Simulation summary

At the DFT-r2SCAN level, Nb2CSe2 (P-3m1, trigonal) shows an α²F-weighted log-average phonon energy from r2SCAN of 20.6 meV, a clean-limit London penetration depth (r2SCAN) of 76 nm, a ξ0 (clean limit, r2SCAN) of 2099 nm and an electron–phonon coupling constant times mean square phonon energy in r2SCAN of 317 meV².
At the DFT-r2SCAN level, ThBiSb (I4/mmm) shows an α²F-weighted log-average phonon energy from r2SCAN of 9.2 meV and an electron–phonon coupling constant times mean square phonon energy in r2SCAN of 28 meV².